Simulation summary

| formula | symmetry | system | method | remark | result | measured |
|---|---|---|---|---|---|---|
| NiAu2Sn2 | P-6m2 | - | r2SCAN | - | E_form -0.06 eV per atom | - |
| ZnV2O6 | Pbcn | neutral O vacancy, site 8d at 0.25 0.36 0.4, O-rich | r2SCAN | - | E_f 3.26 eV | - |
| Li4SeO5 | C2/c | electron carriers | HSE06 + SOC | - | maximum power factor per unit relaxation time (PF/τ) at room temperature 3.5 ×10¹⁰ W/(m K² s); maximum power factor per unit relaxation time (PF/τ) at 600 K 9.4 ×10¹⁰ W/(m K² s); maximum power factor per unit relaxation time (PF/τ) at 900 K 16 ×10¹⁰ W/(m K² s) | - |
| BaSr4Pd | C2/m | - | r2SCAN | - | occupation n_5p per Ba atom 6.0; barycentre of the filled part of the Ba 5p band referenced to the Fermi energy -14.70 eV; occupation n_4d per Pd atom 9.7; barycentre of the filled part of the Pd 4d band referenced to the Fermi energy -2.77 eV | - |
| CoPdZn2 | P4/mmm | - | r2SCAN | - | principal component of the electric field gradient at the cobalt site -0.95 ×10²¹ V/m²; η of the EFG at Co 0.00; Co quadrupolar coupling constant C_Q (absolute value) 9.62 MHz; maximum cobalt nuclear quadrupole resonance (NQR) frequency 2.06 MHz; principal component of the electric field gradient at the palladium site 4.05 ×10²¹ V/m²; η of the EFG at Pd 0.00 | - |
| Ru2VGe | P4/mmm | - | r2SCAN | - | average QTAIM charge of Ru -0.71 e; average QTAIM charge of V 1.18 e; average QTAIM charge of Ge 0.24 e | - |
| Ba3Al4O9 | P-1 | native Al interstitial | r2SCAN with HSE06 band edges | further charges may be stable | zero-phonon line for hole capture in charge state +1 3.18 eV; lattice reorganization energy λ (h⁺ capture, initial q = +1) 0.99 eV; average phonon energy for hole capture in charge state +1 65 meV; lower bound to the Huang-Rhys S factor for hole capture at a centre in charge state +1 15.3; classical activation energy for non-radiative capture of a hole by the defect with charge +1 1.20 eV; E_em (radiative h⁺ capture, initial charge +1) 2.18 eV | - |
| Mo5Si2 | I-4m2 | - | r2SCAN | - | total magnetic moment per atom 0.00 μB/atom | - |
| BaLa3Se4 | P63/mmc | - | r2SCAN+rVV10 | - | reflection dip wavelength λ_dip 420 nm; reflectance at the dip 9 % | - |
| Mg4Pd2Sn3 | C2/m | - | HSE06 | - | calculated electronic band gap 0.00 eV | - |
| orthorhombic Cu3SnS4 | - | - | r2SCAN+rVV10 | - | atomic volume 18.9 A^3/atom | - |
| ZrF4 | P21/c | - | r2SCAN | - | E_form -4.04 eV per atom | ZrF4 (β, monoclinic, C2/c): formation enthalpy -456.8 kcal/mol (single crystal, 298.15 K) |